Calculated properties

We ran rSCAN on Hf3Sn [No. 221] and found that its unit cell volume is 86.16 Å³ and its number of formula units Z is 1.

We ran PET-MAD-S 1.6+D3(BJ) (machine-learned potential) on Sc3Ag3Te4Se2 [C2/m] and found that its conventional cell volume (24 atoms) is 584.9 Å³ and its volume per atom is 24.37 Å³.

We ran PBEsol on V2TiMoO8 [No. 71] and found that its unit-cell volume (Z = 2) is 244.7 Å³ and its volume per atom is 10.19 Å³.

We ran PBEsol on TiIrZn2 [No. 11] and found that its volume of the conventional unit cell (8 atoms) is 112.8 Å³.

When BiAlSe3 [R3c] is calculated with MACE-MPA-0 (machine-learned potential), the volume of the unit cell (hexagonal axes) is 769.8 Å³, the number of atoms in the cell is 30 and the volume per atom is 25.66 Å³.

We ran r2SCANh on Ca8MnGe7O24 [No. 2] and found that its conventional cell volume is 410.0 Å³ and its number of formula units Z is 1.

When MgZnSnO4 [No. 74] is calculated with PBEsol, the unit cell volume (28 atoms) is 319.9 Å³ and the volume per atom is 11.43 Å³.

We ran r2SCAN on KNaThIn2Pb3 [No. 25] and found that its volume of the conventional unit cell is 236.1 Å³ and its number of formula units Z is 1.

We ran PBEsol on Ti5Cu3Co2 [No. 156] and found that its volume of the conventional unit cell is 136.5 Å³ and its number of formula units Z is 1.

When AlSe [R-3m] is calculated with r2SCAN+D3(BJ), the unit cell volume (hexagonal axes) is 299.3 Å³, the number of atoms in the cell is 12 and the volume per atom is 24.94 Å³.

When HoRhGe [Pnma] is calculated with r2SCAN, the unit-cell volume is 220.4 Å³ and the number of formula units Z is 4.

When Ta5WC6 [C2/m] is calculated with PBEsol, the unit cell volume is 260.2 Å³ and the number of formula units Z is 2.